DFT (r2SCAN) gives CoGaB (Pmma) a calculated density of 7.03 g/cm^3, an energy relative to competing phases of 81 meV per atom, an E_coh of 4.72 eV/atom and a density of states at the Fermi energy of 0.33 per eV per atom.
r2SCAN+rVV10 gives amorphous Si92Al8 oxide (remark: a learned potential made the glass; the cells have voids) a mass density (ρ) of 2.21 g/cm^3.
r2SCAN+rVV10 predicts that amorphous Si23As17Te60 (remark: a learned potential made the glass) has a mass density (ρ) of 4.67 g/cm^3.
r2SCAN+rVV10 predicts that CdSnSb2 (P3m1) has a calculated density of 5.69 g/cm^3, an energy relative to competing phases of 66 meV per atom, an E_coh of 2.58 eV/atom and a density of states at the Fermi energy of 0.22 per eV per atom.
r2SCAN+rVV10 gives amorphous Sb31Te69 (remark: a learned potential made the glass) a mass density (ρ) of 5.862 g/cm^3, an elastic modulus (E) of 20.6 GPa, an average coordination number of 2.63, a mean bond length ⟨d⟩ of 2.901 Å and an energy of formation ΔE_f of 0.0253 eV/atom.
r2SCAN+U+rVV10 gives BiNi2AlO6 (Pnma) a calculated density of 6.69 g/cm^3 and an energy relative to competing phases of 69 meV per atom.
r2SCANh gives Cs2RbHf3Ge3SbO16 (Cmc21) a calculated density of 4.53 g/cm^3 and an energy relative to competing phases of 23 meV per atom.
DFT (PBEsol) predicts that MnV2N3 (Amm2) has a calculated density of 6.60 g/cm^3, an energy relative to competing phases of 64 meV per atom and a density of states at the Fermi energy of 0.02 per eV per atom.
r2SCAN+rVV10 gives Zr-Nb-Bi-O glass (cation ratio Zr:Nb:Bi = 50:33:17) (remark: a learned potential made the glass) a mass density (ρ) of 5.784 g/cm^3, an elastic modulus (E) of 93.1 GPa, a cation coordination number (mean) of 6.14, a mean bond length ⟨d⟩ of 2.121 Å and an energy of formation ΔE_f of -3.04 eV/atom.
r2SCAN+rVV10 predicts that germanium-antimony-selenium glass (32 at.% Ge, 27 at.% Sb and 41 at.% Se) (remark: a learned potential made the glass) has a mass density (ρ) of 5.17 g/cm^3.
DFT (r2SCAN) gives Tm3Ir (Pnma) a calculated density of 11.53 g/cm^3 and a density of states at the Fermi energy of 0.727 per eV per atom.
DFT (r2SCAN) gives WFe2P (I-42m) a calculated density of 10.65 g/cm^3, an E_coh of 5.32 eV/atom and a density of states at the Fermi energy of 0.64 per eV per atom.
DFT (r2SCAN) predicts that CsCl-type Mg0.5Hg0.5 has a calculated density of 9.14 g/cm^3, an energy relative to competing phases of -29 meV per atom, an E_coh of 1.31 eV/atom and a density of states at the Fermi energy of 0.31 per eV per atom.
DFT (r2SCAN) predicts that BaSrHfZrO6 (F-43m) has a calculated density of 6.80 g/cm^3, an energy relative to competing phases of 26 meV per atom and an E_coh of 6.89 eV/atom.
r2SCAN+rVV10 predicts that Pb3(BO3)2 (C2/m) has a calculated density of 7.55 g/cm^3, an energy relative to competing phases of 27 meV per atom and an E_coh of 5.46 eV/atom.
r2SCAN+rVV10 gives antimony-tellurium-sulfur glass (47 at.% Sb, 16 at.% Te and 37 at.% S) (remark: a learned potential made the glass) a mass density (ρ) of 4.890 g/cm^3, an elastic modulus (E) of 20.529 GPa, an average coordination number of 2.563, a mean bond length ⟨d⟩ of 2.655 Å and an energy of formation ΔE_f of -0.104 eV/atom.
DFT (r2SCAN) predicts that tetragonal spinel CuRh2O4 has a calculated density of 7.27 g/cm^3, an energy relative to competing phases of 19 meV per atom, an E_coh of 4.59 eV/atom and a density of states at the Fermi energy of 0.33 per eV per atom.
DFT (r2SCAN) predicts that SrNiC (P42/mmc) has a calculated density of 4.91 g/cm^3, an energy relative to competing phases of 229 meV per atom, an E_coh of 4.62 eV/atom and a density of states at the Fermi energy of 0.30 per eV per atom.
DFT (r2SCAN) gives hexagonal Mn3Ge a calculated density of 7.21 g/cm^3.
DFT (r2SCAN) gives NaZnP (P4/nmm) a calculated density of 3.55 g/cm^3, an energy relative to competing phases of 21 meV per atom and an E_coh of 2.51 eV/atom.
DFT (r2SCAN) gives Ca2CuNi2 (Immm) a calculated density of 4.759 g/cm^3, a nearest-neighbor distance averaged over all atoms of 2.639 Å, a lattice parameter along the a axis of 4.189 Å, a lattice parameter b of 5.017 Å, a cell parameter along the c axis of 8.670 Å and a mean bond length between the Cu site and its 4 nearest neighbours of 2.443 Å.
r2SCAN+rVV10 predicts that GeTaS4 (P2/m) has a calculated density of 4.97 g/cm^3, an energy relative to competing phases of 24 meV per atom, an E_coh of 4.90 eV/atom and a density of states at the Fermi energy of 0.10 per eV per atom.
r2SCAN+rVV10 gives Li3MnBiTe (R-3m) a calculated density of 4.86 g/cm^3, an energy relative to competing phases of 69 meV per atom and an E_coh of 2.92 eV/atom.
DFT (r2SCAN) gives AlSiCN (P3m1) a calculated density of 3.24 g/cm^3, an energy relative to competing phases of 38 meV per atom and an E_coh of 6.09 eV/atom.
DFT (r2SCAN) gives CsK2Ag3As2 (R-3m) a calculated density of 4.90 g/cm^3, an energy relative to competing phases of -20 meV per atom and an E_coh of 2.56 eV/atom.
DFT (r2SCAN) gives Ba8Pd2Ag (C2/m) a calculated density of 4.18 g/cm^3.
r2SCAN+rVV10 predicts that SrAs2O6 (P63/mcm) has a calculated density of 4.99 g/cm^3 and an E_coh of 4.79 eV/atom.
DFT (r2SCAN) predicts that PtAu2MoO6 (C2/c) has a calculated density of 8.69 g/cm^3, an energy relative to competing phases of 154 meV per atom and an E_coh of 4.41 eV/atom.
r2SCAN+rVV10 predicts that Sb2F5 (C2) has a calculated density of 4.95 g/cm^3.
r2SCAN+rVV10 predicts that FeTh3I3 (P21/m) has a calculated density of 8.10 g/cm^3.
DFT (r2SCAN) gives iron-cobalt-yttrium glass (69 at.% Fe, 18 at.% Co and 13 at.% Y) (remark: a learned potential made the glass) a mass density (ρ) of 7.12 g/cm^3.
DFT (r2SCAN) predicts that V3Sn (Cmcm) has a calculated density of 7.20 g/cm^3, an energy relative to competing phases of 52 meV per atom, an E_coh of 4.41 eV/atom and a density of states at the Fermi energy of 0.76 per eV per atom.